Within GGA-PBEsol, cubic potassium chlorostannate (Fm-3m, No. 225) (ε_biax = +1% in the (001) plane) is found to have an E_strain of 0.056 meV atom⁻¹ and a mean biaxial stress (tension positive) of 0.205 GPa.
hexagonal ZrPdGa (P-6m2, No. 187) (constrained to the NbPdGa lattice) was studied in r2SCAN+SOC, where its theoretical bandgap energy equals 0.0 eV.
Within G0W0@r2SCAN (with r2SCAN's spin-orbit coupling added), In2Ga4O9 (P-3c1) is found to have a theoretical lowest direct G₀W₀ quasiparticle gap including SOC of 4.24 eV and a theoretical minimum direct gap minus fundamental gap from G0W0 with spin-orbit coupling of 0.09 eV.
A (210)-oriented surface of orthorhombic CaPtSn (Pnma, No. 62) was studied in r²SCAN, where its WF equals 3.6 eV.
Within SCAN, Nb2SiC (P63/mmc) is found to have a power reflection coefficient at 589 nm of 60.25 %, a 589 nm refractive index of 3.280, an optical extinction coefficient at a wavelength of 589 nm of 3.833, a 193 nm refractive index of 2.203 and an optical extinction coefficient at a wavelength of 193 nm of 2.542.
rhombohedral La8SiAs3Te4 (R-3m, No. 166) was studied in r2SCAN+rVV10, where its width of the hyperbolic region equals 0.00 eV and its mean interband ε″ (800–2500 nm) equals 2.5.
Within r2SCAN+rVV10, C12H20N2O2S (P21) is found to have a ΔE_hull of 127 meV atom⁻¹, an E_coh per atom of 4.49 eV atom⁻¹ and a crystal density of 1.27 g/cc.
Within r²SCAN, orthorhombic Sc5In6 (Immm, No. 71) is found to have an average Bader volume of Sc of 13.4 Å3 and an average Bader volume of In of 31.7 Å3.
Interstitial Se in Zn8TeSe7 (F-43m) (in the growth that favours it most) was studied in r2SCAN with HSE06 band edges, where its defect formation energy ΔHD,q (q = +2, EF = EV) equals 2.34 eV, its defect formation energy ΔHD,q (q = +1, EF = EV) equals 2.44 eV, its defect formation energy ΔHD,q (q = 0, EF = EV) equals 2.71 eV, its defect formation energy ΔHD,q (q = -1, EF = EV) equals 5.69 eV and its defect formation energy ΔHD,q (q = -2, EF = EV) equals 7.28 eV.
monoclinic Y4CTe2S (P2/m, No. 10) was studied in r²SCAN, where its bulk resistivity times mean free path along the axis where the product is largest equals 70.1 ×10⁻¹⁶ Ω m².
Within HSE, a (100)-oriented surface of tetragonal CaHfIr (P4/nmm, No. 129) (4.5 Å slab) (remark: doubtful: it includes the strain energy of another functional's geometry) is found to have a surface formation energy of 1.0 J/m².
Within HSE06 + SOC, orthorhombic Ag2GeTe2S (Cmc21, No. 36) is found to have a ratio of a-axis electrical conductivity to relaxation time at 600 K without doping of 0.0084 ×10¹⁸ per Ω m s, a ratio of a-axis electrical conductivity to relaxation time at 900 K without doping of 0.10 ×10¹⁸ per Ω m s, an intrinsic electrical conductivity in the b direction divided by the relaxation time at 600 K of 0.0082 ×10¹⁸ per Ω m s, an intrinsic electrical conductivity in the b direction divided by the relaxation time at 900 K of 0.097 ×10¹⁸ per Ω m s, a c-axis electrical conductivity per relaxation time σ/τ of the undoped material at 600 K of 0.017 ×10¹⁸ per Ω m s and a c-axis electrical conductivity per relaxation time σ/τ of the undoped material at 900 K of 0.18 ×10¹⁸ per Ω m s.
Within r2SCAN+U, triclinic Sr16V12O39 (P1, No. 1) is found to have an absolute difference between majority- and minority-spin VBM energies of 0.03 eV and an absolute difference between majority- and minority-spin CBM energies of 0.32 eV.
A15 Mo3Si (Pm-3n) was studied in HSE, where its ΔEf equals -0.3 eV atom⁻¹. Experimentally, it has a formation enthalpy of -113 kJ/mol.
Ca2SbH (P4/nmm) was studied in r²SCAN, where its elastic Debye temperature θD equals 350.0 K.
Within r2SCAN+rVV10 with HSE06 band edges, R-3c Al2O3(01-12) on Pna21 BeSiN2(010) is found to have a valence band offset of Al2O3 with respect to BeSiN2 of -1.67 eV and a conduction band offset of Al2O3 with respect to BeSiN2 of 0.0234 eV.
Within r2SCAN+rVV10, Na2MoS4 (P21/m) is found to have a ΔE_hull of 61 meV atom⁻¹, an E_coh per atom of 3.88 eV atom⁻¹ and a crystal density of 2.70 g/cc.
Within r²SCAN, CuBe2GaSe4 (I-42m) (remark: signs depend on the cell's orientation) is found to have an electro-optical coefficient r63 of -0.78 pm/V and an electro-optical coefficient r41 of -0.71 pm/V.
Within r²SCAN, tetragonal La2PtAg (P4/mmm, No. 123) is found to have a theoretical fundamental gap including spin–orbit effects of 0.00 eV.
tetragonal Nb2TaVPb4Sb4 (I4mm, No. 107) was studied in PBEsol+DMFT, where its largest persistent d-electron local moment in the paramagnet equals 2.286 μB and its maximum instantaneous local moment of a d shell equals 2.830 μB.
The (010) surface of LaCo5 (Imma) (ending in Co over 2 Co and, on the other side, ending in LaCo over Co) was studied in r²SCAN, where its mean E_surf equals 1.56 J/m² and its average isotropic surface stress (positive = tensile) equals 1.5 N/m.
rhombohedral Pd4AgAu3 (R-3m, No. 166) was studied in r2SCAN+rVV10 (remark: doubtful: it includes the strain energy of another functional's geometry), where its energy of mixing ΔE_mix (reference states: PdAg and PdAu, both in space group R-3m) equals -14.18 meV atom⁻¹.
Within r²SCAN, tetragonal Ca2Ag4Ga3Al (P-4m2, No. 115) is found to have a width of the hyperbolic region of 0.00 eV and a mean interband ε″ (800–2500 nm) of 28.
Within r²SCAN, rhombohedral TiCr3B8 (R3m, No. 160) is found to have a bulk elastic modulus of 248 GPa.